[r²SCAN + spin-orbit coupling] double perovskite Ba2MgUO6: r2SCAN gap with SOC = 2.01 eV